Crystal; Symmetry; Method; Orientation-averaged phonon thermal conductivity at 300 K from r²SCAN Boltzmann transport calculations [W m⁻¹ K⁻¹]
ThLaN2Br; #12; Boltzmann equation in r²SCAN+rVV10; 6.98